Formula; Symmetry; Method; Result
cubic Rb₂SeBr₆; #225; r2SCAN with spin–orbit coupling; "SO split-off energy 0.27 eV; SOC-induced valence-band spin splitting 0.00 meV; valence-band spin-splitting coefficient α 0.00 eV Å; CB spin splitting 0.00 meV; SOC-induced spin-splitting parameter α (conduction band) 0.00 eV Å"
tetragonal ordered BeTe₀.₅Se₀.₅; #122; r2SCAN with spin–orbit coupling; "SO split-off energy 0.70 eV; SOC-induced valence-band spin splitting 0.00 meV; valence-band spin-splitting coefficient α 0.06 eV Å; CB spin splitting 0.00 meV"
trigonal ordered Mg₀.₅Zn₀.₅Se₀.₅S₀.₅; #156; r2SCAN with spin–orbit coupling; "SO split-off energy 0.29 eV; SOC-induced valence-band spin splitting 0.00 meV; CB spin splitting 0.00 meV; SOC-induced spin-splitting parameter α (conduction band) 0.07 eV Å"
cubic NaLiMgSi; #216; r2SCAN with spin–orbit coupling; "SO split-off energy 0.031 eV; SOC-induced valence-band spin splitting 0.00 meV; CB spin splitting 0.00 meV"
tetragonal ordered Hg₀.₅Cd₀.₅Se; #122; r2SCAN with spin–orbit coupling; "SO split-off energy 0.29 eV; SOC-induced valence-band spin splitting 5 meV; CB spin splitting 0.00 meV; SOC-induced spin-splitting parameter α (conduction band) 0.37 eV Å"